| Formula | Space group | Theory | 300 K effective density of valence-band states NV [per cm³] | Splitting between the top valence band and the next same-spin band [eV] | Energy distance to the opposite-spin VBM [eV] |
|---|---|---|---|---|---|
| orthorhombic NpNiSrS3 | Cmcm | r2SCAN | 7.9e+19 | 0.00 | 0.25 |
| monoclinic TiSrKBr6 | Cc | r2SCAN+U+rVV10 | 3.2e+20 | 0.00 | 1.02 |
| cubic Pu2La2O7 | Fd-3m | r2SCAN | 2.9e+20 | 0.00 | 2.08 |